Computed values

Formula	Symmetry	Method	Remark	Result
orthorhombic Ag2SO4(001)/trigonal HfSe2(0001) stack	-	r²SCAN+rVV10	-	work of separation 0.35 J/m²; shortest distance across 2.90 Å; interface dipole 0.59 eV
Zr3O3N2	Cm	r²SCAN	-	isochoric specific heat at 298 K 0.428 J/(g K)
ZrPo	P63/mmc	HSE06	doubtful	mean Fermi velocity 4.121 10⁵ m/s
Ca10Si3O12(SO4)3F2	P-6	r²SCAN	-	hole mass (along c) 5.8 m_e